DFT results

With GGA-PBEsol, we obtain for MgHgSe2 [R3m, #160] a volume of the unit cell (hexagonal axes) of 330.5 Å³ and a number of formula units Z of 3.
Calculations on CoO2 [Pnnm, #58] with r2SCAN+U yield a unit-cell volume of 50.10 Å³ and a number of atoms in the cell of 6.
Calculations on Ti2VSi2Ge [Cmmm, #65] with GGA-PBEsol yield a cell volume (12 atoms) of 168.5 Å³ and a volume per atom of 14.05 Å³.
Calculations on Pt3CTe [P-3m1, #164] with r2SCAN+rVV10 yield a conventional cell volume of 533.7 Å³, a number of formula units Z of 6 and a volume per atom of 17.79 Å³.